First-principles data

Experimentally, BaO (Fm-3m) has a refractive index of 1.98 (at 589.3 nm, 293 K). With an independent-particle absorption spectrum (r2SCAN, shifted to G0W0's gap), we obtain for rock-salt BaO a birefringence at 285 nm of 0.000, a refractive index at 285 nm of 2.14 and a computed height of the onset of absorption above the band gap of 0.24 eV.